DFT results

[WC] Y2SSe2 (Immm), +3% biaxial strain in the (100) plane: average volume per atom = 28.1 Å³/atom
[DFT-r2SCAN] InO6PdTa (No. 102): formation energy = -1.84 eV atom⁻¹
[HISS] MgCd3Te4 (Pm-3m): computed band gap = 0.00 eV
[DFT-PBEsol] AgLiNaSb (No. 186), +1% biaxial strain in the (0001) plane: softest optical mode frequency at q = 0 (negative if unstable) = 35.75 1/cm
[r2SCAN with spin–orbit coupling] S4Sn3 (No. 166) (remark: The undoped crystal's own electrons and holes change the coefficient by 10 μV/K or more up to 10²¹ per cm³ at 300 K, up to 10²¹ at 600 K and up to 10²¹ at 900 K, and the second set's often at heavier doping and lower temperature too. Those values hang on the overlap, and on giving electrons and holes the same relaxation time. r2SCAN can close a real gap. HSE06 gives these bands no gap): σ/τ (undoped, 300 K) = 100 ×10¹⁸ per Ω m s, σ/τ (undoped, 600 K) = 110 ×10¹⁸ per Ω m s, σ/τ (undoped, 900 K) = 120 ×10¹⁸ per Ω m s
[DFT-r2SCAN] SrPd2Ge (P63/mmc): interband contribution to ε2 at 0.5 eV = 6.6, interband contribution to ε2 at 0.75 eV = 4.9, interband contribution to ε2 at 1 eV = 3.8, interband contribution to ε2 at 1.25 eV = 4.2, interband contribution to ε2 at 1.5 eV = 9.2, interband contribution to ε2 at 2 eV = 6.5
[r2SCAN+rVV10] glassy 62.2Ta2O5-31.9MgO-5.9Al2O3 (mol%) (remark: a learned potential made the glass): specific heat capacity in the harmonic approximation at 100 K = 0.136 J/(g K), specific heat capacity in the harmonic approximation at 150 K = 0.203 J/(g K), specific heat capacity in the harmonic approximation at 200 K = 0.257 J/(g K), specific heat capacity in the harmonic approximation at 250 K = 0.297 J/(g K), specific heat capacity in the harmonic approximation at room temperature = 0.328 J/(g K), specific heat capacity in the harmonic approximation at 400 K = 0.369 J/(g K)
[r2SCAN+U] nickel metavanadate (No. 15), (110) face, O (out of VO2) termination above VO (out of VO2) and O, from the bulk band edges: VBM depth below vacuum = 8.83 eV
[DFT-PBEsol] AcCoNi4 (Cmmm): shear modulus μ = 57 GPa, elastic modulus (E) = 150 GPa
[DFT-r2SCAN] AsBeGeP (No. 24), at 300 K: upper cut-off frequency enclosing 50% of the integrated spectral thermal conductivity κ(ω) for 100 nm grains = 90 1/cm, upper cut-off frequency enclosing 90% of the integrated spectral thermal conductivity κ(ω) for 100 nm grains = 169 1/cm
[DFT-r2SCAN] As2Hf6V (No. 189): bandwidth of hyperbolic dispersion = 0.00 eV, average interband ε₂ between 800 and 2500 nm = 44
[DFT-r2SCAN] N4SrZr3 (No. 194): 4d-projected electron count per Zr site in the occupied bands = 2.3, Zr 4d-band center vs. EF (occupied states) = -4.29 eV, 2p-projected electron count per N site in the occupied bands = 4.3, N 2p-band center vs. EF (occupied states) = -4.44 eV
[DFT-r2SCAN] FePd5S (No. 123): 3d-projected electron count per Fe site in the occupied bands = 6.3, Fe 3d-band center vs. EF (occupied states) = -4.26 eV, 4d-projected electron count per Pd site in the occupied bands = 9.3, Pd 4d-band center vs. EF (occupied states) = -3.17 eV, 3p-projected electron count per S site in the occupied bands = 4.4, S 3p-band center vs. EF (occupied states) = -6.04 eV
[r2SCAN+rVV10] InGaSb2(112) [zincblende (110)]/zinc tin antimonide (110) stack, lattice match 2 (remark: not checked against measurements): VBO (InGaSb2 − ZnSnSb2) = 0.00 eV, CBO (InGaSb2 − ZnSnSb2) = -0.20 eV
[MACE-MPA-0 (machine-learned potential)] NbRu2Ta2W (No. 65): softest optical mode frequency at q = 0 (negative if unstable) = 92.47 1/cm
[DFT-HSE06] Hf3Se10Ti2, 2D sheet: computed widest gap in the density of states around EF = 0.731 eV, computed highest occupied to lowest unoccupied eigenvalue gap = 0.731 eV